β-MgAgSb, ε_biax = +1.5% in the (100) plane by CHGNet 0.3.0 (machine-learned potential) → energy relative to the unstrained cell 1.310 meV/atom, mean in-plane stress, positive in tension 0.600 GPa
Si₃Se₄ [Pbam, orthorhombic], uniaxial strain ∥ [010]: -0.8% by DFT (r2SCAN) → energy relative to the unstrained cell 3.781 meV/atom, uniaxial stress, positive in tension -0.918 GPa
MgHg₄S₄Se [R3m, rhombohedral], ε_biax = -0.8% in the (0001) plane by PBEsol+D3(BJ) → energy relative to the unstrained cell 0.829 meV/atom, mean in-plane stress, positive in tension -0.665 GPa
Fe₄CoGa₅ [P4/mmm, tetragonal], ε_biax = -2% in the (001) plane by SevenNet-l3i5 (machine-learned potential) → energy relative to the unstrained cell 2.354 meV/atom, mean in-plane stress, positive in tension -1.405 GPa
ordered Si₀.₅Sn₀.₅ [Imm2, orthorhombic], [001] axis strained by -4.5%, remaining dimensions unchanged by DFT (PBEsol) → energy relative to the unstrained cell 16.77 meV/atom, uniaxial stress, positive in tension -4.025 GPa
Ta₂Nb₂AsN₃ [Pmm2, orthorhombic], ε_biax = +0.8% in the (001) plane by DFT (r2SCAN) → energy relative to the unstrained cell 2.869 meV/atom, mean in-plane stress, positive in tension 4.591 GPa
wurtzite GeC, ε_biax = -1.5% in the (0001) plane by DFT-LDA → energy relative to the unstrained cell 9.051 meV/atom, mean in-plane stress, positive in tension -8.252 GPa
Ta₂CoIrGe₂ [Pmc2₁, orthorhombic], ε_biax = +2.4% in the (100) plane by DFT (r2SCAN) → energy relative to the unstrained cell 16.49 meV/atom, mean in-plane stress, positive in tension 7.198 GPa
MgZn₂O₃ [P3m1, trigonal], ε_biax = +1% in the (0001) plane by DFT (PBEsol) → energy relative to the unstrained cell 1.713 meV/atom, mean in-plane stress, positive in tension 2.490 GPa
SnSi₅ [P3m1, trigonal], (0001) biaxial strain, ε_∥ = +3%, ε_⊥ = 0 by DFT (r2SCAN) → energy relative to the unstrained cell 24.33 meV/atom, mean in-plane stress, positive in tension 5.447 GPa
Rb3CuI2 [Immm], +1.5% biaxial strain in the (001) plane, other dimensions held by LDA+U → energy relative to the unstrained cell 1.706 meV/atom, mean in-plane stress, positive in tension 0.409 GPa
TiNb₁₁ [Cmmm, orthorhombic], uniaxial strain ∥ [100]: -3% by DFT (r2SCAN) (remark: doubtful: the k-mesh, or the interpolation on it, may be too coarse) → energy relative to the unstrained cell 3.578 meV/atom, uniaxial stress, positive in tension -1.087 GPa
Fe₂PtAu₃Ir₂ [Pmmm, orthorhombic], ε_biax = +1.6% in the (010) plane by MACE-MPA-0 (machine-learned potential) → energy relative to the unstrained cell 4.499 meV/atom, mean in-plane stress, positive in tension 2.756 GPa
3R-WSe₂, ε_biax = -0.5% in the (0001) plane by DFT-LDA → energy relative to the unstrained cell 0.792 meV/atom, mean in-plane stress, positive in tension -1.235 GPa
ordered Si₀.₅Ge₀.₅O₂ [Cc, monoclinic], ε_biax = +0.8% in the (001) plane by r2SCAN-L → energy relative to the unstrained cell -0.156 meV/atom, mean in-plane stress, positive in tension 0.829 GPa
Cu3N [Pm-3m], -1.6% biaxial strain in the (110) plane by PET-OMAD-S+D3(BJ) (machine-learned potential) → energy relative to the unstrained cell 3.867 meV/atom, mean in-plane stress, positive in tension -3.064 GPa
chalcopyrite AgGaSe₂ [I4̄2d, tetragonal], uniaxial strain ∥ [110]: +1.6% by DFT (PBEsol) → energy relative to the unstrained cell 1.084 meV/atom, uniaxial stress, positive in tension 0.892 GPa
ordered Ti₀.₇₅Hf₀.₂₅C [Cmmm, orthorhombic], ε_biax = -2% in the (001) plane by PET-OMat-S (machine-learned potential) → energy relative to the unstrained cell 13.85 meV/atom, mean in-plane stress, positive in tension -10.63 GPa
ScAg₂O₄ [I4₁/a, tetragonal], ε_biax = -2% in the (001) plane by DFT (r2SCAN) → energy relative to the unstrained cell 8.726 meV/atom, mean in-plane stress, positive in tension -5.868 GPa
LiIrTe₂ [P3̄m1, trigonal], applied [112̄0]–[11̄00] shear of +4.5% by DFT-LDA → energy relative to the unstrained cell 6.486 meV/atom, shear stress 2.174 GPa
W₃Au [Pm3̄n, cubic], uniaxial strain ∥ [111]: +0.8% by EAM (force field) → energy relative to the unstrained cell 0.961 meV/atom, uniaxial stress, positive in tension 2.267 GPa
MgPb₂SnS₄ [P2/m, monoclinic], uniaxial strain ∥ [100]: -1.2% by SCAN+rVV10 → energy relative to the unstrained cell 0.635 meV/atom, uniaxial stress, positive in tension -0.752 GPa
NbW₂AgAl₅ [C2, monoclinic], ε_biax = +1% in the (100) plane by MACE-MPA-0 (machine-learned potential) → energy relative to the unstrained cell 1.058 meV/atom, mean in-plane stress, positive in tension 1.365 GPa
CaH2 [Fm-3m], -1% biaxial strain in the (001) plane by BLYP+D3 → energy relative to the unstrained cell 0.815 meV/atom, mean in-plane stress, positive in tension -1.007 GPa